First-principles data

[MS-PBEl] W3Ag (Immm) (remark: doubtful: it includes the strain energy of another functional's geometry): formation energy = 0.6 eV atom⁻¹